First-principles data

BaC2O6Sr [C2/c] by r²SCAN -> barium 5p occupation number per atom 6.0, DOS-weighted average of E − E_VBM over occupied Ba 5p states -10.72 eV, carbon 2p occupation number per atom 1.4, DOS-weighted average of E − E_VBM over occupied C 2p states -5.83 eV, oxygen 2p occupation number per atom 4.9, DOS-weighted average of E − E_VBM over occupied O 2p states -3.01 eV
ordered Zr0.5Ti0.5V2 [I-4m2] by r²SCAN -> zirconium 4d occupation number per atom 3.2, mean energy of the filled zirconium 4d states measured from the Fermi level -1.30 eV, titanium 3d occupation number per atom 2.8, mean energy of the filled titanium 3d states measured from the Fermi level -0.95 eV, vanadium 3d occupation number per atom 4.0, mean energy of the filled vanadium 3d states measured from the Fermi level -1.16 eV
Cs2O12SnTe3 [R-3m] by r²SCAN -> cesium 5p occupation number per atom 6.0, DOS-weighted average of E − E_VBM over occupied Cs 5p states -5.51 eV, tin 5s occupation number per atom 0.6, DOS-weighted average of E − E_VBM over occupied Sn 5s states -6.75 eV, tin 5p occupation number per atom 0.9, DOS-weighted average of E − E_VBM over occupied Sn 5p states -4.27 eV
AgNiY2 [Amm2] by r²SCAN -> yttrium 4d occupation number per atom 2.1, mean energy of the filled yttrium 4d states measured from the Fermi level -1.78 eV, nickel 3d occupation number per atom 8.9, mean energy of the filled nickel 3d states measured from the Fermi level -1.61 eV, silver 4d occupation number per atom 9.7, mean energy of the filled silver 4d states measured from the Fermi level -5.74 eV
As3Ca3Ir2 [Cmcm] by r²SCAN -> iridium 5d occupation number per atom 8.3, mean energy of the filled iridium 5d states measured from the Fermi level -2.78 eV, arsenic 4s occupation number per atom 1.7, mean energy of the filled arsenic 4s states measured from the Fermi level -11.61 eV, arsenic 4p occupation number per atom 4.0, mean energy of the filled arsenic 4p states measured from the Fermi level -3.72 eV
BiO13P3Sr4 [P2_1/m] by r²SCAN -> oxygen 2p occupation number per atom 5.1, DOS-weighted average of E − E_VBM over occupied O 2p states -2.80 eV
BiSbSc2Ti2 [I4mm] by r²SCAN -> bismuth 6p occupation number per atom 4.0, mean energy of the filled bismuth 6p states measured from the Fermi level -3.39 eV, antimony 5s occupation number per atom 1.5, mean energy of the filled antimony 5s states measured from the Fermi level -10.22 eV, antimony 5p occupation number per atom 4.0, mean energy of the filled antimony 5p states measured from the Fermi level -3.48 eV
CsBeSbTe3 [P21/m] by r2SCAN+rVV10 -> cesium 5p occupation number per atom 6.0, DOS-weighted average of E − E_VBM over occupied Cs 5p states -8.98 eV, antimony 5s occupation number per atom 1.9, DOS-weighted average of E − E_VBM over occupied Sb 5s states -8.38 eV, antimony 5p occupation number per atom 2.6, tellurium 5s occupation number per atom 1.7
GaMg2Sr [Cmcm] by r²SCAN -> gallium 4s occupation number per atom 1.7, mean energy of the filled gallium 4s states measured from the Fermi level -6.03 eV, gallium 4p occupation number per atom 3.8, mean energy of the filled gallium 4p states measured from the Fermi level -1.66 eV
Fe2MnSi [P4/mmm] by r²SCAN -> iron 3d occupation number per atom 6.8, mean energy of the filled iron 3d states measured from the Fermi level -2.57 eV, manganese 3d occupation number per atom 5.9, mean energy of the filled manganese 3d states measured from the Fermi level -2.26 eV, silicon 3p occupation number per atom 3.2, mean energy of the filled silicon 3p states measured from the Fermi level -4.56 eV
PdPt2Sb [P4/mmm] by r²SCAN -> antimony 5p occupation number per atom 3.0, mean energy of the filled antimony 5p states measured from the Fermi level -5.71 eV
CsO8RbRe2 [R-3m] by r²SCAN -> oxygen 2p occupation number per atom 4.7, DOS-weighted average of E − E_VBM over occupied O 2p states -1.55 eV
TlInNpCl6 [P42nm] by r2SCAN+U -> neptunium 6d occupation number per atom 2.1, neptunium 5f occupation number per atom 3.8, DOS-weighted average of E − E_VBM over occupied Np 5f states -1.79 eV, chlorine 3p occupation number per atom 5.3, DOS-weighted average of E − E_VBM over occupied Cl 3p states -2.64 eV
Ca2PRh [R3m] by r2SCAN+rVV10 -> rhodium 4d occupation number per atom 8.7, mean energy of the filled rhodium 4d states measured from the Fermi level -2.70 eV, phosphorus 3p occupation number per atom 4.2, mean energy of the filled phosphorus 3p states measured from the Fermi level -3.77 eV
FeNiS4 [P2_1/c] by r²SCAN -> nickel 3d occupation number per atom 8.5, DOS-weighted average of E − E_VBM over occupied Ni 3d states -2.84 eV, iron 3d occupation number per atom 6.8, DOS-weighted average of E − E_VBM over occupied Fe 3d states -1.79 eV, sulfur 3p occupation number per atom 4.4, DOS-weighted average of E − E_VBM over occupied S 3p states -5.00 eV
Cl5FrK4 [Immm] by r2SCAN+rVV10 -> potassium 3p occupation number per atom 6.0, DOS-weighted average of E − E_VBM over occupied K 3p states -11.31 eV, chlorine 3p occupation number per atom 5.8, DOS-weighted average of E − E_VBM over occupied Cl 3p states -0.72 eV
CuIrRhZr [Pmmm] by r²SCAN -> zirconium 4d occupation number per atom 3.0, mean energy of the filled zirconium 4d states measured from the Fermi level -3.09 eV, rhodium 4d occupation number per atom 8.4, mean energy of the filled rhodium 4d states measured from the Fermi level -2.44 eV, iridium 5d occupation number per atom 8.1, mean energy of the filled iridium 5d states measured from the Fermi level -2.61 eV
Ga2Ti4Zr [Cmmm] by r²SCAN -> gallium 4p occupation number per atom 2.5, mean energy of the filled gallium 4p states measured from the Fermi level -2.39 eV
Fr2TlF4 [I4/mmm] by r²SCAN -> thallium 6s occupation number per atom 1.3, mean energy of the filled thallium 6s states measured from the Fermi level -4.42 eV, thallium 6p occupation number per atom 0.6, mean energy of the filled thallium 6p states measured from the Fermi level -5.48 eV, fluorine 2p occupation number per atom 5.7, mean energy of the filled fluorine 2p states measured from the Fermi level -4.11 eV
Rb2Mn(SO4)2·6H2O [P2_1/c] by r2SCAN+U -> rubidium 4p occupation number per atom 6.0, DOS-weighted average of E − E_VBM over occupied Rb 4p states -9.67 eV, manganese 3d occupation number per atom 5.2, DOS-weighted average of E − E_VBM over occupied Mn 3d states -1.93 eV, hydrogen 1s occupation number per atom 0.4, DOS-weighted average of E − E_VBM over occupied H 1s states -8.26 eV
AsF3O4Sn3 [R3] by r²SCAN -> tin 5s occupation number per atom 1.7, DOS-weighted average of E − E_VBM over occupied Sn 5s states -3.14 eV, tin 5p occupation number per atom 1.0, DOS-weighted average of E − E_VBM over occupied Sn 5p states -2.85 eV, arsenic 4s occupation number per atom 0.5, DOS-weighted average of E − E_VBM over occupied As 4s states -9.19 eV
Ge2Nb2V [P4/mbm] by r²SCAN -> germanium 4p occupation number per atom 2.9, mean energy of the filled germanium 4p states measured from the Fermi level -4.17 eV
Ca3Pd4Sn2P2 [P-3m1] by r²SCAN -> phosphorus 3p occupation number per atom 4.3, mean energy of the filled phosphorus 3p states measured from the Fermi level -2.97 eV
Mg2NiPd [Fm-3m] by r²SCAN -> nickel 3d occupation number per atom 9.1, mean energy of the filled nickel 3d states measured from the Fermi level -1.55 eV, palladium 4d occupation number per atom 9.6, mean energy of the filled palladium 4d states measured from the Fermi level -3.53 eV